crystal  symmetry  case  method  remark  zero phonon line (electron capture at charge -1) [eV]  relaxation energy (electron capture at charge -1) [eV]  mean phonon energy (electron capture at charge -1) [meV]  lower bound on the Huang Rhys factor (electron capture at charge -1)  classical barrier to nonradiative capture (electron capture at charge -1) [eV]  emission peak if radiative (electron capture at charge -1) [eV]
rutile TiO₂  #136  substitutional Ni impurity at the Ti site (NiTi)  r2SCAN with HSE06 band edges  further charges may be stable  2.19  0.94  73  13.0  0.41  1.24